Calculations on zinc-blende AlSb with PBE yield a volume of the conventional unit cell (Z = 4) of 240.8 Å³ and a volume per atom of 30.09 Å³.
Calculations on Ca₂InPd₄Sn₃ in P-4m2, tetragonal with r2SCAN yield a unit cell volume of 222.1 Å³ and a number of atoms in the cell of 10.
With r2SCAN, we obtain for In2Sc3Ga2P7 in I4mm a volume of the unit cell of 535.1 Å³, a number of formula units Z of 2 and a volume per atom of 19.11 Å³.
Calculations on InN₅Sc₂Y₂ in Immm, orthorhombic with PBEsol yield a cell volume of 255.1 Å³ and a number of formula units Z of 2.
With r2SCAN, we obtain for Nd₂PbPd in I4/mcm, tetragonal a unit cell volume of 898.6 Å³ and a number of atoms in the cell of 32.
With MACE-MPA-0 (machine-learned potential), we obtain for LiCu7O4 in C2/m a unit cell volume of 313.9 Å³ and a number of atoms in the cell of 24.
Calculations on HfO₆RuSn₂ in P4/mmm, tetragonal with MACE-MPA-0 (machine-learned potential) yield a volume of the unit cell of 135.5 Å³ and a number of atoms in the cell of 10.
Calculations on BeSe₂Zn in Cc, monoclinic with HSE06 yield a volume of the unit cell (32 atoms) of 636.2 Å³ and a volume per atom of 19.88 Å³.
With r2SCAN, we obtain for LuZn₂ in Imma, orthorhombic a volume of the conventional unit cell (Z = 4) of 222.0 Å³.
With PBEsol, we obtain for Ge₂HfNi in P2₁/m, monoclinic a unit cell volume (8 atoms) of 124.0 Å³.
With r2SCAN+rVV10, we obtain for LaO₈Sr₇ in Fm-3m, cubic a cell volume of 1083 Å³, a number of formula units Z of 4 and a volume per atom of 16.92 Å³.
With rev-vdW-DF2, we obtain for CaSnF6 in P42/m a cell volume V of 215.5 Å³, a number of atoms in the cell of 16 and a volume per atom of 13.47 Å³.
Calculations on Pt₂YZn in P4/mmm, tetragonal with HSE06 yield a unit-cell volume (4 atoms) of 70.10 Å³.
With r2SCAN+U, we obtain for Fe₃O₆V in Ima2, orthorhombic a cell volume V of 878.4 Å³, a number of formula units Z of 8 and a volume per atom of 10.98 Å³.
Calculations on Cu₆Ir₃Pt in P-6m2, hexagonal with PET-OMAD-S (machine-learned potential) yield a conventional cell volume of 128.5 Å³ and a number of formula units Z of 1.
Calculations on Cd₃HgSe₄ in R3m, rhombohedral with r2SCAN+rVV10 yield a unit cell volume (hexagonal axes) of 685.0 Å³ and a number of formula units Z of 3.
With r2SCANh, we obtain for In₂SnTe in I-42d, tetragonal a unit cell volume of 578.7 Å³ and a number of formula units Z of 4.
With r2SCAN+D4, we obtain for H₃K₂Rb in Immm, orthorhombic a cell volume V (12 atoms) of 296.3 Å³.
Calculations on CuGaSe₃Zn in Cm, monoclinic with PET-MAD-S 1.6 (machine-learned potential) yield a volume of the unit cell (Z = 2) of 266.3 Å³ and a volume per atom of 22.19 Å³.
Calculations on Nb6AgHg3 in Amm2 with r2SCAN yield a volume of the conventional unit cell (Z = 2) of 375.7 Å³ and a volume per atom of 18.78 Å³.
Calculations on MgCd4S2Se3 in Imm2 with PET-OMat-S (machine-learned potential) yield a unit cell volume (20 atoms) of 554.1 Å³ and a volume per atom of 27.71 Å³.
With PBEsol, we obtain for Fe2Co2PdNi3 in Pmm2 a unit cell volume of 89.47 Å³, a number of atoms in the cell of 8 and a volume per atom of 11.18 Å³.
Calculations on CdS₂SeZn₂ in P3m1, trigonal with N12 yield a unit cell volume (Z = 1) of 107.2 Å³ and a volume per atom of 17.87 Å³.
Calculations on RuTi₅ in P4/mmm, tetragonal with PET-OMat-S (machine-learned potential) yield a unit-cell volume (Z = 1) of 98.55 Å³.